Calculated properties

hexagonal CdSe(10$\bar{1}$0) deposited on BeO(11$\bar{2}$0) by r2SCAN+rVV10 with HSE06 band edges → valence offset (film less substrate) 2.70 eV, conduction offset (film less substrate) -5.44 eV
LiBrO$_3$ (space group P2$_1$) by r2SCAN+rVV10 shifted to the HSE06 gap → onset of direct absorption at 1 per μm 6.60 eV, theoretical onset above band gap 0.15 eV, onset of direct absorption at 10 per μm 6.66 eV, direct absorption at 589 nm 0.00 per μm, efficiency of an ideal solar cell 0.5 μm thick by direct absorption 0.0 %
AgNSr2 (space group R-3m, No. 166) by r2SCAN+rVV10 → electrons per atom (filled shells, Ag 4d) 9.9, band centre from the valence band top (filled shells, Ag 4d) -4.22 eV, electrons per atom (filled shells, N 2p) 4.8, band centre from the valence band top (filled shells, N 2p) -0.83 eV
BaPd$_3$O$_4$ (barium palladium oxide) (space group Pm$\bar{3}$n) by DFT-r2SCAN → nearest neighbours (Pd–O) 2.11 Å, nearest neighbours (Ba–O) 2.59 Å
Sc$_2$(TeO$_3$)$_3$ (space group P2$_1$/c) by DFT-r2SCAN (remark: without LO-TO splitting) → top optical phonon 823 cm⁻¹
K$_2$MnZr$_3$S$_8$ (potassium manganese zirconium sulfide) (space group R3m) by r2SCAN+rVV10 → energy above hull 21 meV/atom, cohesive energy 5.10 eV/atom, density 2.95 g/cm³
Li$_2$Ba$_2$ZrS$_5$ (lithium barium zirconium sulfide) (space group C2/m) by r2SCAN+D3(BJ) → lowest optical phonon at the zone centre (negative if imaginary) 48.63 cm⁻¹, mean electronic relative permittivity 5.452, long-wavelength refractive index (mean over directions) 2.335
ZnF$_6$ (zinc fluoride) (space group P$\bar{1}$) by r2SCAN+rVV10 → bulk over shear modulus 2.42, longitudinal sound speed 3.39 km/s, transverse sound speed 1.75 km/s, mean sound speed 1.96 km/s, Debye temperature 252 K, minimum lattice thermal conductivity 0.71 W/(m K)
Ag$_2$Au$_3$ intermetallic (space group I4/mmm) by DFT-r2SCAN → bulk modulus 133 GPa
amorphous Zr$_{0.45}$Ti$_{0.27}$Ta$_{0.21}$Lu$_{0.07}$O$_{2.07}$ by r2SCAN+rVV10 (remark: a learned potential made the glass; this method failed its lab check; its conductivities tend to be low) → Allen-Feldman thermal conductivity at 300 K 0.953 W/(m K), thermal diffusivity at 300 K 0.379 mm²/s
Mn$_3$Fe$_3$Si$_2$ (manganese iron silicide) (space group R3m) by DFT-r2SCAN → bulk modulus 138 GPa
Pu$_5$Ir$_3$ intermetallic (space group I4/mcm) by DFT-r2SCAN → mean interband ε2 from 800 to 2500 nm 52